Computed values

HSE06+D3 gives monoclinic K₂Sn₂S₅ (C2/c) a volume of the conventional unit cell of 906.1 Å³ and a number of atoms in the cell of 36.